Simulation summary

[DFT-PBEsol] cubic YB6 in Pm-3m, No. 221, (001)-plane biaxial strain: +4.5%: DOS near E_F (about ±0.2 eV) = 0.133 states/eV per atom, energy relative to the unstrained structure = 54.57 meV per atom, average in-plane stress (tensile positive) = 18.33 GPa
[DFT-r2SCAN] cubic NbW in Pm-3m, No. 221: DOS near E_F (about ±0.2 eV) = 0.608 states/eV per atom, Fermi velocity averaged over the Fermi surface = 7.904 10⁵ m/s, isotropically averaged Drude plasma energy = 8.249 eV, direction-averaged resistivity scaling figure of merit (ρ_0λ) = 6.819 10⁻¹⁶ Ω m²
[DFT-PBE] tetragonal NiCoSi2 in P4/mmm, No. 123, same cell size and shape as RuCoSi2: DOS near E_F (about ±0.2 eV) = 0.647 states/eV per atom, Fermi velocity averaged over the Fermi surface = 3.718 10⁵ m/s
[DFT-r2SCAN] tetragonal Zr2Ni in I4/mcm, No. 140, under an applied pressure of 1.5 GPa: DOS near E_F (about ±0.2 eV) = 0.924 states/eV per atom, isotropically averaged Drude plasma energy = 3.197 eV, Drude plasma frequency for light polarized in the basal plane = 3.407 eV, c-axis unscreened plasma energy = 2.729 eV, direction-averaged resistivity scaling figure of merit (ρ_0λ) = 14.01 10⁻¹⁶ Ω m², ρ_0λ within the basal plane = 12.91 10⁻¹⁶ Ω m²